{"formula": "Ti2TaNi", "sg": "Ama2, orthorhombic", "xc": "DFT-r2SCAN", "E_form [eV/atom]": -0.16}
{"formula": "Mg4Ti2SiGeN8", "sg": "Pm, monoclinic", "xc": "PET-OMat-S+D3(BJ) (machine-learned potential)", "cell volume per atom [Å3/atom]": 11.7}
{"formula": "TlBiS2(10-14) (R-3m)/Ge(110) (Fd-3m), coincidence cell 2", "xc": "r2SCAN+rVV10", "W_sep [J/m²]": 0.846, "shortest film–substrate distance [Å]": 2.27, "interface dipole [eV]": -0.440}
{"formula": "K2Cd(SeO3)2", "sg": "R-3m, rhombohedral", "case": "Cd self-interstitial", "xc": "DFT-HSE06", "remark": "further charges may be stable", "(0/2+) thermodynamic transition level above the valence band edge [eV]": 3.26, "(0/2+) thermodynamic transition level below the conduction band edge [eV]": 2.21}
{"formula": "Sc5Co2Sn", "sg": "I4/mcm, tetragonal", "xc": "DFT-r2SCAN", "cell volume per atom [Å3/atom]": 20.5}
{"formula": "clinopyroxene ZnSiO3", "sg": "C2/c, monoclinic", "case": "substitutional P on the Si site", "xc": "r2SCAN with HSE06 band edges", "(0/1+) thermodynamic transition level above the valence band edge [eV]": 5.20, "donor ionization energy (0/1+) [eV]": 0.34}
{"formula": "BiP", "sg": "P2/m, monoclinic", "case": "neutral Bi monovacancy, 32-atom cell", "xc": "DFT-PBEsol", "DOS near EF (about ±0.4 eV) [states/eV per atom]": 0.360}
{"formula": "monolayer MoSe2 supported on Ru(0001)", "xc": "r2SCAN+rVV10", "unrelaxed work of adhesion [J/m²]": 1.489, "interfacial separation d_int [Å]": 2.401, "work function Φ of the contact [eV]": 5.070, "vacuum level shift on adding the 2D layer [eV]": -0.492}
{"formula": "CsNaNbF6", "sg": "P-31c, trigonal", "xc": "r2SCAN shifted to the HSE06 gap", "refractive index in the long-wavelength limit": 1.42, "electronic dielectric constant": 2.01, "optical constant n at 589 nm": 1.43, "zero-frequency electronic birefringence Δn(0)": 0.003, "birefringence at 589 nm": 0.003, "threshold energy for direct absorption of 1 per micrometer [eV]": 7.95}
{"formula": "SrCa2LaPd", "sg": "P4/mmm, tetragonal", "xc": "DFT-r2SCAN", "Drude plasma frequency [eV]": 2.60, "root-mean-square Fermi velocity [×10⁵ m/s]": 4.27, "ρ0 × λ [×10⁻¹⁶ Ω m²]": 31.6, "minimum plasma energy ħω_p [eV]": 2.30, "largest principal value of ωp [eV]": 3.13, "ρλ product along the best axis [×10⁻¹⁶ Ω m²]": 21.8}
{"formula": "Sr2EuTaO6", "sg": "R-3, rhombohedral", "xc": "r2SCAN shifted to the HSE06 gap", "refractive index at 589 nm (E ⊥ c)": 1.94, "refractive index along the c axis at 589 nm": 1.92}
{"formula": "GdNbO4(110) (C2/c)/CuGaS2(101) (I-42d) heterostructure", "xc": "r2SCAN+rVV10 with HSE06 band edges", "remark": "4f levels left out", "valence band offset ΔEv (positive if lower in CuGaS2) [eV]": -2.46, "conduction band offset ΔEc (positive if lower in CuGaS2) [eV]": 0.546}
{"formula": "Cr(110) deposited on BaF2(111)", "xc": "r2SCAN+rVV10", "remark": "this method failed a lab check: a work of adhesion's change between two substrates", "W_sep [J/m²]": 0.72, "work of adhesion (lesser of the work of separation and twice the metal surface energy) [J/m²]": 0.72, "wetting angle [°]": 140}
{"formula": "ZrTiSi", "sg": "P4/nmm, tetragonal", "xc": "DFT-PBEsol", "softest optical mode frequency at q = 0 (negative if unstable) [cm-1]": 144.2, "phonon-limited in-plane resistivity ρab at 300 K [micro-ohm cm]": 29.32, "phonon-limited resistivity along the c axis at 300 K [micro-ohm cm]": 64.81, "EPC constant λ": 0.419, "300 K electron mean free path [nm]": 3.591}
{"formula": "In16Nb15ReO48", "sg": "R3, rhombohedral", "xc": "r2SCAN+rVV10", "cell volume per atom [Å3/atom]": 16.3}
{"formula": "CaUGe2O7", "sg": "C2, monoclinic", "xc": "DFT-HSE06", "theoretical energy band gap [eV]": 3.14}